First-principles data

crystal & space group & method & result \\
\hline
Ni$_3$O$_{16}$P$_4$Sn & Pm, No. 6 & r2SCAN+U & electrons per atom (filled shells, P 3p) 1.0; band centre from the Fermi level (filled shells, P 3p) -5.50 eV; electrons per atom (filled shells, O 2p) 5.0; band centre from the Fermi level (filled shells, O 2p) -3.39 eV \\
CuLi$_3$Np$_2$S$_6$ & C2/m, No. 12 & DFT-r2SCAN & electrons per atom (filled shells, Cu 3d) 9.8; band centre from the valence band top (filled shells, Cu 3d) -1.23 eV; electrons per atom (filled shells, Np 6d) 2.3; electrons per atom (filled shells, Np 5f) 3.9; band centre from the valence band top (filled shells, Np 5f) -1.26 eV; electrons per atom (filled shells, S 3p) 4.7 \\
CuPt$_2$Ta & Pmmn, No. 59 & DFT-r2SCAN & electrons per atom (filled shells, Ta 5d) 4.0; band centre from the Fermi level (filled shells, Ta 5d) -3.72 eV; electrons per atom (filled shells, Pt 5d) 8.9; band centre from the Fermi level (filled shells, Pt 5d) -4.34 eV; electrons per atom (filled shells, Cu 3d) 9.7; band centre from the Fermi level (filled shells, Cu 3d) -3.33 eV \\
AgSbTe2 & R-3m & r2SCAN+rVV10 & electrons per atom (filled shells, Ag 4d) 9.9; band centre from the Fermi level (filled shells, Ag 4d) -4.47 eV; electrons per atom (filled shells, Sb 5s) 1.9; band centre from the Fermi level (filled shells, Sb 5s) -9.10 eV; electrons per atom (filled shells, Sb 5p) 2.7; electrons per atom (filled shells, Te 5s) 1.9 \\
Fe$_2$NNiPd & P4/mmm, No. 123 & DFT-r2SCAN & electrons per atom (filled shells, Fe 3d) 6.5; band centre from the Fermi level (filled shells, Fe 3d) -3.46 eV; electrons per atom (filled shells, Ni 3d) 8.7; band centre from the Fermi level (filled shells, Ni 3d) -1.97 eV; electrons per atom (filled shells, Pd 4d) 9.4; band centre from the Fermi level (filled shells, Pd 4d) -3.37 eV \\
KCoF4 & Cmcm & r2SCAN+U & electrons per atom (filled shells, K 3p) 6.0; band centre from the valence band top (filled shells, K 3p) -9.63 eV; electrons per atom (filled shells, Co 3d) 6.6; band centre from the valence band top (filled shells, Co 3d) -4.21 eV; electrons per atom (filled shells, F 2p) 5.7; band centre from the valence band top (filled shells, F 2p) -1.99 eV \\
C$_6$H$_6$N$_{10}$O$_{10}$ & P2$_1$/c, No. 14 & r2SCAN+rVV10 & electrons per atom (filled shells, C 2p) 2.2; band centre from the valence band top (filled shells, C 2p) -4.92 eV; electrons per atom (filled shells, H 1s) 0.4; band centre from the valence band top (filled shells, H 1s) -7.09 eV; electrons per atom (filled shells, O 2p) 4.5; band centre from the valence band top (filled shells, O 2p) -3.26 eV \\
SrCu9Sn4 & I4/mcm & DFT-r2SCAN & electrons per atom (filled shells, Cu 3d) 9.8; band centre from the Fermi level (filled shells, Cu 3d) -3.31 eV; electrons per atom (filled shells, Sn 5s) 1.5; band centre from the Fermi level (filled shells, Sn 5s) -8.01 eV; electrons per atom (filled shells, Sn 5p) 3.4; band centre from the Fermi level (filled shells, Sn 5p) -3.59 eV \\
Cu$_2$HfS$_4$Tl$_2$ & C2/m, No. 12 & DFT-r2SCAN & electrons per atom (filled shells, S 3p) 4.8; band centre from the valence band top (filled shells, S 3p) -3.73 eV \\
C32H28N4NiO8 & P-1 & r2SCAN+rVV10 & electrons per atom (filled shells, N 2p) 3.6; band centre from the valence band top (filled shells, N 2p) -5.54 eV; electrons per atom (filled shells, H 1s) 0.6; band centre from the valence band top (filled shells, H 1s) -6.69 eV; electrons per atom (filled shells, Ni 3d) 8.3; band centre from the valence band top (filled shells, Ni 3d) -1.41 eV \\
LaNi$_2$Pt & R-3m, No. 166 & DFT-r2SCAN & electrons per atom (filled shells, Pt 5d) 8.9; band centre from the Fermi level (filled shells, Pt 5d) -3.58 eV \\
Ag$_2$Ba$_4$Pt & C2/m, No. 12 & DFT-r2SCAN & electrons per atom (filled shells, Ba 5p) 6.0; band centre from the Fermi level (filled shells, Ba 5p) -14.35 eV; electrons per atom (filled shells, Pt 5d) 9.5; band centre from the Fermi level (filled shells, Pt 5d) -2.97 eV; electrons per atom (filled shells, Ag 4d) 9.9; band centre from the Fermi level (filled shells, Ag 4d) -4.89 eV \\
InNbO$_8$Te$_2$ & Pca2$_1$, No. 29 & DFT-r2SCAN & electrons per atom (filled shells, In 5s) 0.6; band centre from the valence band top (filled shells, In 5s) -5.76 eV; electrons per atom (filled shells, In 5p) 0.7; band centre from the valence band top (filled shells, In 5p) -4.15 eV; electrons per atom (filled shells, Nb 4d) 2.5; band centre from the valence band top (filled shells, Nb 4d) -3.80 eV \\
Cu$_5$Pd$_2$Pt & I4/mmm, No. 139 & DFT-r2SCAN & electrons per atom (filled shells, Pd 4d) 9.5; band centre from the Fermi level (filled shells, Pd 4d) -2.79 eV; electrons per atom (filled shells, Pt 5d) 9.2; band centre from the Fermi level (filled shells, Pt 5d) -3.13 eV; electrons per atom (filled shells, Cu 3d) 9.8; band centre from the Fermi level (filled shells, Cu 3d) -2.32 eV \\
Ga$_4$La$_2$Ni$_5$ & Fmmm, No. 69 & DFT-r2SCAN & electrons per atom (filled shells, Ga 4s) 1.2; band centre from the Fermi level (filled shells, Ga 4s) -6.90 eV; electrons per atom (filled shells, Ga 4p) 2.3; band centre from the Fermi level (filled shells, Ga 4p) -3.03 eV \\
BrCl$_3$Pu & Cmcm, No. 63 & r2SCAN+rVV10 & electrons per atom (filled shells, Pu 6d) 2.1; electrons per atom (filled shells, Pu 5f) 5.0; band centre from the valence band top (filled shells, Pu 5f) -1.13 eV; electrons per atom (filled shells, Br 4p) 5.2; band centre from the valence band top (filled shells, Br 4p) -1.05 eV; electrons per atom (filled shells, Cl 3p) 5.2 \\